Calculated properties

## In₂LiAsS₂ in No. 119
PBEsol results
directionally averaged hole effective mass (harmonic mean): 0.259 m₀
median energy of optical excitations: 4.454 eV

## NdNaP₄O₁₂ in No. 14
r²SCAN results
average QTAIM atomic volume of Na: 9.1 Å^3
average QTAIM atomic volume of Nd: 16.2 Å^3
average QTAIM atomic volume of P: 2.8 Å^3
average QTAIM atomic volume of O: 16.1 Å^3

## Al4N3P in P-43m, at 4 GPa
PBEsol results
lowest q = 0 optical phonon frequency ν_opt (minus sign if imaginary): 235.6 cm⁻¹
directionally averaged lattice thermal conductivity κL at 300 K: 72.70 W/(m·K)
lattice thermal conductivity (κxx + κyy + κzz)/3 at 300 K with one isotope per element: 72.73 W/(m·K)

## ReSrO₂N in No. 51
r²SCAN results
spectral reflectance R(λ) at 450 nm: 34 %
spectral reflectance R(λ) at 550 nm: 37 %
spectral reflectance R(λ) at 633 nm: 41 %
spectral reflectance R(λ) at 650 nm: 44 %

## RhLiNa₂O₄ in No. 10
r2SCAN + SOC results
Rh orbital moment for magnetization along the b axis: 0.037 μB

## TiW3N4 in Pm-3m
G₀W₀@r2SCAN results
hot-electron lifetime at 2 eV (G0W0): 3.3 fs
electron IMFP at 2 eV (G0W0): 1.2 nm
electron IMFP at 5 eV (G0W0): 0.7 nm
G0W0 quasiparticle lifetime of holes 2 eV below the Fermi level: 4.0 fs
hole λ_inel (2 eV, G₀W₀): 3.6 nm

## GaNbZrC in No. 187
PBEsol results
theoretical band gap: 0.00 eV

## ScSnMoO6 in P42nm, at 600 K
r2SCAN+U results
upper cut-off frequency enclosing 50% of the integrated spectral thermal conductivity κ(ω): 81 cm⁻¹
upper cut-off frequency enclosing 90% of the integrated spectral thermal conductivity κ(ω): 220 cm⁻¹

## GaTb(010) in No. 63, Tb-terminated, with Ga beneath
r²SCAN results
work function φ: 2.95 eV

## Ga₂La₅Te in No. 140
r²SCAN results
La 5d orbital occupancy per atom: 2.2
normalized first moment of the occupied La 5d projected density of states about EF: -1.58 eV
La 4f orbital occupancy per atom: 0.1
normalized first moment of the occupied La 4f projected density of states about EF: -1.04 eV
Ga 4s orbital occupancy per atom: 1.2
normalized first moment of the occupied Ga 4s projected density of states about EF: -5.83 eV

## MgAs2O4 in P42/mbc, at 600 K
r²SCAN results
κL ∥ a (within one 100 nm grain): 2.0 W/(m·K)
lattice contribution to the thermal conductivity along b within one grain of size 100 nm: 2.0 W/(m·K)
single-grain lattice thermal conductivity κl (c axis, 100 nm grain): 4.2 W/(m·K)

## Sc6TeO12 in R-3, Mg on Sc's site
r2SCAN, against HSE06's band edges results
defect acceptor level above the valence band edge: 1.18 eV
depth of the defect's deepest level from the nearer band edge: 1.18 eV